Simulation summary

Task: estimate the PET-OMAD-S (machine-learned potential) result for cubic Ag3AuCd4Sb4 (space group P-43m).
Answer: cell volume (12 atoms) 281.2 Å³

Q: What does PBEsol give for hexagonal CsCoCl3 (space group P6_3/mmc)?
A: The cell volume (10 atoms) is 254.9 Å³.

Task: estimate the PBEsol result for PbS2 (space group I4/mcm).
Answer: cell volume (Z = 4) 275.0 Å³

Task: estimate the PBEsol result for orthorhombic TaV4Ni (space group Cmmm).
Answer: cell volume (Z = 2) 159.7 Å³

Task: estimate the MS2 result for gamma′-TaCo3.
Answer: cell volume (Z = 1) 46.15 Å³

Task: estimate the r2SCAN result for monoclinic KInGe2O6 (space group C2/c).
Answer: cell volume (Z = 4) 536.8 Å³

Task: estimate the GAM result for orthorhombic CdHg3Se2Te2 (space group Cmm2).
Answer: cell volume 573.5 Å³ and number of formula units Z 2

Task: estimate the HSE06+D3 result for C18H12Br4 (space group P-1).
Answer: cell volume (34 atoms) 446.8 Å³

Task: estimate the PBE result for orthorhombic GeZnO2 (space group Pmn2_1).
Answer: cell volume (Z = 2) 109.7 Å³

Q: What does r2SCAN+U+rVV10 give for trigonal RbTlWCl6 (space group P-31c)?
A: The cell volume (Z = 2) is 558.4 Å³ and the volume per atom is 31.02 Å³.

Q: What does PBEsol give for orthorhombic RuNbO4 (space group Cmmm)?
A: The cell volume (Z = 2) is 132.4 Å³.

Q: What does r2SCAN+rVV10 give for monoclinic Y3Te4 (space group C2/m)?
A: The cell volume is 454.0 Å³, the number of formula units Z is 2 and the volume per atom is 32.43 Å³.

Q: What does rev-vdW-DF2 give for monoclinic Bi2SSeCl2 (space group Cm)?
A: The cell volume (Z = 2) is 346.5 Å³.

Task: estimate the PBE result for tetragonal NpOs2Si2 (space group I4/mmm).
Answer: cell volume (10 atoms) 168.3 Å³

Task: estimate the r2SCAN result for ZnGa3Al2As6 (space group P-4m2).
Answer: cell volume (Z = 1) 272.8 Å³

Task: estimate the PET-OMat-S (machine-learned potential) result for Ba4Ca2FeRuSe12 (space group C2/m).
Answer: cell volume 1140 Å³ and number of formula units Z 2

Q: What does PBEsol give for orthorhombic GaAlPSb (space group Pmm2)?
A: The cell volume (4 atoms) is 97.29 Å³.

Task: estimate the GFN1-xTB (tight binding) result for kochkarite (PbBi4Te7) (space group P-3m1).
Answer: cell volume 363.2 Å³ and number of formula units Z 1

Task: estimate the HSE06 result for orthorhombic YNi4Sn (space group Cmmm).
Answer: cell volume 180.4 Å³, number of formula units Z 2 and volume per atom 15.03 Å³

Q: What does r2SCAN+D3(BJ) give for monoclinic Ta2MoS5Se (space group Cm)?
A: The cell volume (Z = 2) is 346.2 Å³ and the volume per atom is 19.24 Å³.

Task: estimate the r2SCAN result for tetragonal NbFeRuZn (space group I-4m2).
Answer: cell volume (Z = 2) 113.5 Å³

Task: estimate the r2SCAN+rVV10 result for orthorhombic Na3TaTe4 (space group Pmn2_1).
Answer: cell volume (Z = 2) 541.9 Å³

Task: estimate the vdW-DF3-opt1 result for rhombohedral Ti2Se3 (space group R-3m).
Answer: cell volume (hexagonal axes) 299.6 Å³ and number of atoms in the cell 15

Q: What does MACE-MPA-0 (machine-learned potential) give for TiMoN (space group R3m)?
A: The cell volume (hexagonal axes, 9 atoms) is 108.2 Å³.